Crystal  Space group  Functional  Remark  Result
BaMgCl<sub>4</sub>  No. 52  r2SCAN+rVV10  -  volume of the conventional unit cell (Z = 4) 691.4 Å³; volume per atom 28.81 Å³
CuScW<sub>2</sub>O<sub>8</sub>  No. 15  r²SCAN  -  volume of the conventional unit cell (48 atoms) 545.8 Å³
CsCl-type iron rhodium  -  r²SCAN  -  volume of the conventional unit cell 26.77 Å³; number of formula units Z 1
Sc<sub>3</sub>Ir<sub>2</sub>  No. 164  r²SCAN  -  volume of the conventional unit cell (Z = 1) 97.45 Å³
B<sub>5</sub>P<sub>2</sub>As<sub>2</sub>Sb  No. 160  LDA  -  volume of the conventional unit cell (hexagonal axes, 30 atoms) 398.3 Å³
SnHgCu2SeS3  Cm  r²SCAN  -  volume of the conventional unit cell (16 atoms) 353.9 Å³
CdAlSbTe  No. 160  HSE06+D3  -  volume of the conventional unit cell (hexagonal axes, 12 atoms) 365.4 Å³; volume per atom 30.45 Å³
ZrTiSi<sub>2</sub>  No. 187  LDA  -  volume of the conventional unit cell (4 atoms) 68.26 Å³; volume per atom 17.06 Å³
Ca3AsClBr2  P4/mmm  r²SCAN  -  volume of the conventional unit cell 202.6 Å³; number of formula units Z 1; volume per atom 28.94 Å³
SrZrO<sub>3</sub> (strontium zirconium oxide)  No. 63  GGA-PBEsol  -  volume of the conventional unit cell (Z = 8) 550.2 Å³
Ag<sub>2</sub>TeS<sub>3</sub>  No. 185  r2SCAN+rVV10  -  volume of the conventional unit cell 256.2 Å³; number of formula units Z 2
TiCu  No. 187  EAM (force field)  doubtful: it relaxed to a cell whose proportions differ from the given one's by over 8%  volume of the conventional unit cell 30.13 Å³; number of atoms in the cell 2
Y2AlGa3N6  P1  GGA-PBEsol  -  volume of the conventional unit cell 154.9 Å³; number of formula units Z 1
Mg<sub>3</sub>Hg<sub>12</sub>RuS<sub>16</sub>  No. 217  r2SCANh  -  volume of the conventional unit cell (64 atoms) 1596 Å³
Al2SeSTe  Cc  PET-OMAD-S+D3(BJ) (machine-learned potential)  -  volume of the conventional unit cell (20 atoms) 494.9 Å³; volume per atom 24.75 Å³
Ag2P3  C2/m  r²SCAN  -  volume of the conventional unit cell (20 atoms) 391.4 Å³
Sn<sub>3</sub>Si<sub>2</sub>Ge<sub>3</sub>  No. 8  PET-MAD-S 1.6 (machine-learned potential)  -  volume of the conventional unit cell 428.0 Å³; number of formula units Z 2; volume per atom 26.75 Å³
Ti2Ni2In  P4/mbm  r²SCAN  -  volume of the conventional unit cell 147.3 Å³; number of atoms in the cell 10
Ag2GaBS4  I-4  r²SCAN  -  volume of the conventional unit cell 300.4 Å³; number of formula units Z 2
CuAu-I ordered GaInAs2  P-4m2  revPBE+D3(BJ)  -  volume of the conventional unit cell 101.3 Å³; number of formula units Z 1; volume per atom 25.34 Å³
MgSiO3 post-perovskite  Cmcm  rev-vdW-DF2  -  volume of the conventional unit cell (20 atoms) 165.2 Å³
SiSe<sub>2</sub> (silicon(IV) selenide)  No. 205  r2SCAN+D3(BJ)  -  volume of the conventional unit cell (12 atoms) 229.4 Å³
InGa3As4  R3m  HSE06  -  volume of the conventional unit cell (hexagonal axes) 583.3 Å³; number of formula units Z 3
LaSc<sub>3</sub>  No. 221  r²SCAN  -  volume of the conventional unit cell 111.8 Å³; number of atoms in the cell 4